Computed values

Calculations on Rh2In5 intermetallic (space group C2/m) with r2SCAN yield a volume of the unit cell (14 atoms) of 284.7 Å³.
With MACE-MPA-0 (machine-learned potential), we obtain for CdHg4Se2Te3 (space group R3m) a cell volume V (hexagonal axes) of 1039 Å³ and a number of formula units Z of 3.